1. dysprosium copper oxide (Dy₂CuO₄) in #139: PBEsol (remark: other calculations of this phase find no net moment) net magnetic moment 10.18 μB/formula unit
2. Sc₂Co₂O₃S₂ in #44: r2SCAN magnetic moment 0.00 μB/formula unit
3. CaMgAgAu in F-43m: r2SCAN total magnetic moment per formula unit 0.00 μB
4. titanium nitride (Ti₈N₅) in #12: r2SCAN total spin moment 0.00 μB per formula unit
5. CF-type monocalcium aluminate: r2SCAN+rVV10 magnetic moment 0.00 μB per formula unit
6. WAuSbO₆ in #136: r2SCAN+U total spin moment 0.00 μB/formula unit
7. lanthanum europium copper sulfide (LaEuCuS₃) in #62: r2SCAN magnetic moment per formula unit 7.00 μB
8. Sc₂MnCuAl₄ intermetallic in #38: LDA (remark: another spin order may be lower) magnetic moment per formula unit 1.59 μB